Computed values

crystal, symmetry, case, method, remark, result
tetragonal TaP(001) contact on cubic ZnS(100), -, -, r2SCAN+rVV10 with HSE06 band edges, this method failed a lab check: a barrier's change between two metals on one substrate, n-type barrier height 2.16 eV; p-type barrier height 1.24 eV
ordered Mo0.5W0.5Si2, "P4/nmm, No. 129", -, MACE-MPA-0 (machine-learned potential), -, elastic stiffness coefficient c44 169.4 GPa; Poisson's ratio (Hill) 0.222; longitudinal acoustic velocity (polycrystalline average) 8.121 km/s; polycrystalline shear wave velocity 4.855 km/s; θ_D from elastic constants 671.2 K
ScO2, C2/m, -, Boltzmann equation in r2SCAN, -, "fraction of the phonon thermal conductivity carried by interband tunneling at 300 K (r2SCAN BTE) 1.03 %; highest-to-lowest directional ratio of lattice thermal conductivity κ_l at 300 K obtained by solving the BTE with r2SCAN force constants 1.18; minimum principal component of κ_ph(300 K) from the BTE at the r²SCAN level 22.35 W/m-K; mean phonon Γ/ω at 300 K (r2SCAN BTE) 0.84 %; mean κ_lat at T = 300 K obtained by solving the phonon Boltzmann equation with r2SCAN force constants 24.37 W/m-K; r²SCAN κ_l,avg at T = 300 K and grain size d = 20 nm 10.2 W/m-K"
HgSr2Br6, "P2_1/c, No. 14", -, r2SCAN+rVV10, -, theoretical minimum direct band gap 2.68 eV; theoretical E_gap with SO coupling 2.63 eV
ordered FrNaTe0.75Se0.25, "I4mm, No. 107", +2% uniaxial strain along [110], PBEsol, -, energy relative to the unstrained structure 1.107 meV per atom; uniaxial stress σ (positive in tension) 0.458 GPa
ZnPt12Fe3, "P4/mmm, No. 123", -, r2SCAN, -, avg. Bader vol. (Fe) 9.5 Å^3; avg. Bader vol. (Pt) 16.4 Å^3; avg. Bader vol. (Zn) 9.8 Å^3
NpGaCs2Br6, "C2/m, No. 12", -, r2SCAN+rVV10, -, abs(m_spin) on Np (SOC) 3.62 Bohr magnetons; total spin magnetic moment with spin-orbit coupling 3.88 μB per formula unit
bcc Ta(110)/rhombohedral Ga7Te10(01-12), -, -, r2SCAN+rVV10, -, minimum distance across the interface d_min 2.61 angstrom; interfacial dipole energy -0.19 eV